Computed values

| compound | space group | functional | vibrational entropy (50 K) [J/(mol K)] | vibrational entropy (100 K) [J/(mol K)] | vibrational entropy (200 K) [J/(mol K)] | vibrational entropy (298 K) [J/(mol K)] | vibrational entropy (600 K) [J/(mol K)] | vibrational entropy (1000 K) [J/(mol K)] | measured |
|---|---|---|---|---|---|---|---|---|---|
| beta-H2O8P2Ti | - | r²SCAN+rVV10 | 13 | 47 | 120 | 186 | 344 | 485 | - |
| B2GeMgO6 | R-3 | r2SCAN | 2 | 15 | 62 | 112 | 238 | 351 | - |
| B3 AlP | - | r2SCAN | 1.8 | 8.6 | 25.6 | 40.6 | 71.8 | 96.4 | standard entropy 47 J/(mol K) (zinc blende, 298 K) |
| CrVO4-type InO4P | Cmcm | r2SCAN | 6.6 | 24.6 | 64.8 | 100.2 | 180.6 | 250.2 | - |
| ordered MgSe0.8S0.2 | Immm | r2SCAN | 4.4 | 18.8 | 44.8 | 62.8 | 96.4 | 121.6 | - |
| Au2Ga2In | P6_3/mmc | r2SCAN | 38.0 | 95.0 | 171.0 | 219.0 | 305.0 | 368.5 | - |
| Tl6SI4 | P4/mnc | r²SCAN+rVV10 | 204 | 366 | 548 | 656 | 846 | 987 | standard entropy 672 J/(mol K) (298 K, EMF) |
| AgCaP | Pnma | r2SCAN | 12.6 | 36.9 | 76.8 | 104.1 | 154.5 | 192.3 | - |